First-principles data

AgIrTe2 (R-3m) by DFT-PBEsol -> cell volume (hexagonal axes) 325.0 Å³, number of atoms in the cell 12
HgZn3SeTe3 (Pmm2) by DFT (LDA) -> cell volume 218.5 Å³, number of formula units Z 1
CsMoTcO7 (Pnnm) by r2SCAN+U+rVV10 -> cell volume (Z = 4) 618.8 Å³, volume per atom 15.47 Å³
Pd6In2SnSb (P-6m2) by DFT (r2SCAN) -> cell volume 188.9 Å³, number of atoms in the cell 10
Sc4C2PI (R3m) by r2SCAN+rVV10 -> cell volume (hexagonal axes) 421.2 Å³, number of formula units Z 3
AgSn8Sb (C222) by MACE-MPA-0 (machine-learned potential) -> cell volume 559.3 Å³, number of atoms in the cell 20
orthorhombic nickel monogermanide by PET-OMAD-S (machine-learned potential) -> cell volume (8 atoms) 104.8 Å³
Pb2MgSn2S5 (R-3m) by hybrid DFT (HSE06) -> cell volume (hexagonal axes) 721.1 Å³, number of formula units Z 3, volume per atom 24.04 Å³
ordered Cs0.25K0.75ZnCl3 (R32) by r2SCAN+rVV10 -> cell volume (hexagonal axes) 2098 Å³, number of atoms in the cell 60, volume per atom 34.96 Å³
Na2AgCuSe2 (P-6m2) by hybrid DFT (HSE06) -> cell volume 130.6 Å³, number of atoms in the cell 6
LiO (dilithium peroxide) (P4_2/mnm) by hybrid DFT (HSE06) -> cell volume 77.62 Å³, number of atoms in the cell 8, volume per atom 9.703 Å³
Na7Lu8AuS16 (C2) by hybrid DFT (HSE06) -> cell volume (Z = 2) 1426 Å³, volume per atom 22.28 Å³
CaAg2La (Fm-3m) by r2SCAN+D4 -> cell volume 415.7 Å³, number of formula units Z 4
arsenopyrite-type FeAsTe by r2SCAN+rVV10 -> cell volume (12 atoms) 212.5 Å³, volume per atom 17.71 Å³
Rb2K2SeS (Pmn21) by r2SCAN+D3(BJ)-ATM -> cell volume 401.8 Å³, number of atoms in the cell 12
CsHSb2MoO9 (P2_1/c) by DFT (r2SCAN) -> cell volume (56 atoms) 910.9 Å³